Computed values

r²SCAN run on Sc4OsCl4 (C2/c), at 300 K finished: lattice thermal conductivity (a) = 1.8 W/(m K), lattice thermal conductivity (b) = 1.8 W/(m K), lattice thermal conductivity (c) = 4.7 W/(m K)
r²SCAN run on FeNi2ZnN (P4/mmm) finished: shear modulus = 81.3 GPa, Young's modulus = 214 GPa, Poisson ratio = 0.32, density = 7.91 g/cm³, hydrostatic bulk modulus = 195 GPa, universal anisotropy index = 0.57
r²SCAN+rVV10 run on Ac2GeI2 (R-3m) finished: layer thickness between outermost nuclei = 7.71 Å, layer strain when freed = 0.0 %, layer spacing in the crystal = 11.01 Å, shortest contact between layers = 4.26 Å
r²SCAN run on amorphous Fe68Zr20Co12 (at.%) (remark: a learned potential made the glass; this method failed its lab check) finished: vibrational thermal conductivity at 300 K = 0.80 W/(m K)
r²SCAN run on Zn8Au3Ca3 (Immm) finished: electrons per atom (filled shells, Au 5d) = 9.8, band centre from the Fermi level (filled shells, Au 5d) = -4.91 eV, electrons per atom (filled shells, Zn 3d) = 10, band centre from the Fermi level (filled shells, Zn 3d) = -7.55 eV
r²SCAN run on GaSc3N (Cmcm) finished: electrons per atom (filled shells, N 2p) = 4.2, band centre from the Fermi level (filled shells, N 2p) = -4.10 eV
HSE06 run on lithium metaplumbate (C2/c) finished: computed least direct gap = 3.03 eV, computed band gap with spin-orbit coupling = 3.00 eV
r²SCAN run on Fe2Sr2LiN3 (C2/c), absolute temperature 300 K finished: lattice thermal conductivity (a) = 5.8 W/(m K), lattice thermal conductivity (b) = 5.3 W/(m K), lattice thermal conductivity (c) = 5.1 W/(m K)
r²SCAN+U run on MnAl2Sb2P6O24 (R-3) finished: log moment slope with log volume = 0.00, hydrostatic bulk modulus = 87.3 GPa
r²SCAN run on Ir5Co3 (C2/c) finished: states at Fermi level with spin-orbit coupling = 0.94 per eV per atom, cohesive energy with spin-orbit coupling = 5.69 eV/atom
dielectric-dependent PBE0 run on a-Si0.6B0.4O0.72N0.72/4H-SiC stack (remark: a learned potential made the glass) finished: computed insulator gap = 6.741 eV
PET-OMAD-S (machine-learned potential) run on PtSc6Se2 (P-62m) finished: bulk modulus = 79 GPa